Calculations on electrons in Na2MgAlF7 (Imma) with HSE06 + spin-orbit coupling yield a highest power factor over relaxation time (300 K) of 3.2 ×10¹⁰ W/(m K² s), a highest power factor over relaxation time (600 K) of 8.9 ×10¹⁰ W/(m K² s) and a highest power factor over relaxation time (900 K) of 16 ×10¹⁰ W/(m K² s).
With r2SCAN + spin-orbit coupling, we obtain for electron transport in In2CuAgSe4 (I-4) (remark: The undoped crystal's own electrons and holes change the coefficient by 10 μV/K or more up to 10¹⁸ per cm³ at 600 K and up to 10¹⁹ at 900 K, and the second set's often at heavier doping and lower temperature too. Those values hang on the gap, and on giving electrons and holes the same relaxation time. r2SCAN usually makes a gap too narrow. HSE06 gives these bands a gap of 0.77 eV) a highest power factor over relaxation time (with a coefficient of at least 100 microvolt per K, 300 K) of 0.62 ×10¹⁰ W/(m K² s), a highest power factor over relaxation time (with a coefficient of at least 100 microvolt per K, 600 K) of 2.0 ×10¹⁰ W/(m K² s) and a highest power factor over relaxation time (with a coefficient of at least 100 microvolt per K, 900 K) of 3.9 ×10¹⁰ W/(m K² s).
With r2SCAN + spin-orbit coupling, we obtain for electron transport in BiMgCa2Sb (Cmc2_1) (remark: The undoped crystal's own electrons and holes change the coefficient by 10 μV/K or more up to 10¹⁹ per cm³ at 600 K and up to 10¹⁹ at 900 K, and the second set's often at heavier doping and lower temperature too. Those values hang on the gap, and on giving electrons and holes the same relaxation time. r2SCAN usually makes a gap too narrow. HSE06 gives these bands a gap of 0.35 eV) a highest power factor over relaxation time (300 K) of 4.0 ×10¹⁰ W/(m K² s), a highest power factor over relaxation time (600 K) of 10 ×10¹⁰ W/(m K² s) and a highest power factor over relaxation time (900 K) of 18 ×10¹⁰ W/(m K² s).
With HSE06 + spin-orbit coupling, we obtain for holes in Ge4Te3S (P2/c) a highest power factor over relaxation time (300 K) of 30 ×10¹⁰ W/(m K² s), a highest power factor over relaxation time (600 K) of 78 ×10¹⁰ W/(m K² s) and a highest power factor over relaxation time (900 K) of 120 ×10¹⁰ W/(m K² s).
Calculations on electrons in Sb2O(SO4)(TeO3) (P-1) with HSE06 + spin-orbit coupling yield a highest power factor over relaxation time (300 K) of 10 ×10¹⁰ W/(m K² s), a highest power factor over relaxation time (600 K) of 14 ×10¹⁰ W/(m K² s) and a highest power factor over relaxation time (900 K) of 15 ×10¹⁰ W/(m K² s).
With r2SCAN + spin-orbit coupling, we obtain for holes in pyroxene-type GaBiO3 a highest power factor over relaxation time (300 K) of 13 ×10¹⁰ W/(m K² s), a highest power factor over relaxation time (600 K) of 29 ×10¹⁰ W/(m K² s) and a highest power factor over relaxation time (900 K) of 38 ×10¹⁰ W/(m K² s).
With HSE06 + spin-orbit coupling, we obtain for electron transport in InSe2 (C2/m) a highest power factor over relaxation time (with a coefficient of at least 100 microvolt per K, 300 K) of 2.0 ×10¹⁰ W/(m K² s) and a highest power factor over relaxation time (with a coefficient of at least 100 microvolt per K, 600 K) of 28 ×10¹⁰ W/(m K² s).
Calculations on holes in Cu2CdSnSe2S2 (C2) with HSE06 + spin-orbit coupling yield a highest power factor over relaxation time (with a coefficient of at least 100 microvolt per K, 300 K) of 12 ×10¹⁰ W/(m K² s).
With HSE06 + spin-orbit coupling, we obtain for holes in monoclinic wolframite scandium niobate a highest power factor over relaxation time (300 K) of 25 ×10¹⁰ W/(m K² s), a highest power factor over relaxation time (600 K) of 43 ×10¹⁰ W/(m K² s) and a highest power factor over relaxation time (900 K) of 48 ×10¹⁰ W/(m K² s).
With r2SCAN + spin-orbit coupling, we obtain for holes in BaGe2P2 (P4_2mc) (remark: The undoped crystal's own electrons and holes change the coefficient by 10 μV/K or more up to 10¹⁸ per cm³ at 900 K, and the second set's often at heavier doping and lower temperature too. Those values hang on the gap, and on giving electrons and holes the same relaxation time. r2SCAN usually makes a gap too narrow. HSE06 gives these bands a gap of 1.25 eV) a highest power factor over relaxation time (300 K) of 3.9 ×10¹⁰ W/(m K² s), a highest power factor over relaxation time (600 K) of 9.4 ×10¹⁰ W/(m K² s) and a highest power factor over relaxation time (900 K) of 16 ×10¹⁰ W/(m K² s).
Calculations on holes in PdNa2P2O7 (C2/c) with r2SCAN + spin-orbit coupling (remark: The holes are so heavy that they may hop rather than move in bands, which the calculation assumes) yield a highest power factor over relaxation time (300 K) of 12 ×10¹⁰ W/(m K² s), a highest power factor over relaxation time (600 K) of 13 ×10¹⁰ W/(m K² s) and a highest power factor over relaxation time (900 K) of 12 ×10¹⁰ W/(m K² s).
With r2SCAN + spin-orbit coupling, we obtain for electron transport in TiCaSi2O7 (C2) (remark: The electrons are so heavy that they may hop rather than move in bands, which the calculation assumes) a highest power factor over relaxation time (300 K) of 4.0 ×10¹⁰ W/(m K² s), a highest power factor over relaxation time (600 K) of 4.3 ×10¹⁰ W/(m K² s) and a highest power factor over relaxation time (900 K) of 4.9 ×10¹⁰ W/(m K² s).
Calculations on holes in AlBa2SbO6 (Fm-3m) with r2SCAN + spin-orbit coupling yield a highest power factor over relaxation time (300 K) of 33 ×10¹⁰ W/(m K² s), a highest power factor over relaxation time (600 K) of 58 ×10¹⁰ W/(m K² s) and a highest power factor over relaxation time (900 K) of 72 ×10¹⁰ W/(m K² s).
With HSE06 + spin-orbit coupling, we obtain for electrons in BaYF5 (C2/c) a highest power factor over relaxation time (300 K) of 11 ×10¹⁰ W/(m K² s), a highest power factor over relaxation time (600 K) of 21 ×10¹⁰ W/(m K² s) and a highest power factor over relaxation time (900 K) of 27 ×10¹⁰ W/(m K² s).
With HSE06 + spin-orbit coupling, we obtain for electron transport in AlBiO3 (R3m) a highest power factor over relaxation time (300 K) of 7.5 ×10¹⁰ W/(m K² s), a highest power factor over relaxation time (600 K) of 20 ×10¹⁰ W/(m K² s) and a highest power factor over relaxation time (900 K) of 36 ×10¹⁰ W/(m K² s).
Calculations on electrons in Y2SiO5 (P21/c) with HSE06 + spin-orbit coupling yield a highest power factor over relaxation time (300 K) of 3.0 ×10¹⁰ W/(m K² s), a highest power factor over relaxation time (600 K) of 8.5 ×10¹⁰ W/(m K² s) and a highest power factor over relaxation time (900 K) of 14 ×10¹⁰ W/(m K² s).
Calculations on electrons in NaLiS (P4/nmm) with HSE06 + spin-orbit coupling yield a highest power factor over relaxation time (with a coefficient of at least 100 microvolt per K, 900 K) of 12 ×10¹⁰ W/(m K² s).
With HSE06 + spin-orbit coupling, we obtain for holes in yttrium fluorosulfide (YSF) (P6_3/mmc) a highest power factor over relaxation time (300 K) of 8.6 ×10¹⁰ W/(m K² s), a highest power factor over relaxation time (600 K) of 21 ×10¹⁰ W/(m K² s) and a highest power factor over relaxation time (900 K) of 32 ×10¹⁰ W/(m K² s).
With HSE06 + spin-orbit coupling, we obtain for electron transport in baryte (barium sulfate) a highest power factor over relaxation time (300 K) of 3.8 ×10¹⁰ W/(m K² s), a highest power factor over relaxation time (600 K) of 8.8 ×10¹⁰ W/(m K² s) and a highest power factor over relaxation time (900 K) of 15 ×10¹⁰ W/(m K² s).
Calculations on electron transport in SrRh2Se4O12 (P2/m) with HSE06 + spin-orbit coupling yield a highest power factor over relaxation time (300 K) of 19 ×10¹⁰ W/(m K² s), a highest power factor over relaxation time (600 K) of 37 ×10¹⁰ W/(m K² s) and a highest power factor over relaxation time (900 K) of 44 ×10¹⁰ W/(m K² s).
With HSE06 + spin-orbit coupling, we obtain for holes in β-lithium gallate a highest power factor over relaxation time (300 K) of 12 ×10¹⁰ W/(m K² s), a highest power factor over relaxation time (600 K) of 30 ×10¹⁰ W/(m K² s) and a highest power factor over relaxation time (900 K) of 40 ×10¹⁰ W/(m K² s).
With r2SCAN + spin-orbit coupling, we obtain for electron transport in CaSr2BaSb2O (I4mm) a highest power factor over relaxation time (300 K) of 2.7 ×10¹⁰ W/(m K² s), a highest power factor over relaxation time (600 K) of 7.2 ×10¹⁰ W/(m K² s) and a highest power factor over relaxation time (900 K) of 12 ×10¹⁰ W/(m K² s).
Calculations on holes in α′-gallium(III) sulfide (Cc) with HSE06 + spin-orbit coupling yield a highest power factor over relaxation time (300 K) of 10 ×10¹⁰ W/(m K² s), a highest power factor over relaxation time (600 K) of 22 ×10¹⁰ W/(m K² s) and a highest power factor over relaxation time (900 K) of 29 ×10¹⁰ W/(m K² s).
With r2SCAN + spin-orbit coupling, we obtain for electrons in β-Sr2SiO4 (P21/c) a highest power factor over relaxation time (300 K) of 2.7 ×10¹⁰ W/(m K² s), a highest power factor over relaxation time (600 K) of 7.5 ×10¹⁰ W/(m K² s) and a highest power factor over relaxation time (900 K) of 13 ×10¹⁰ W/(m K² s).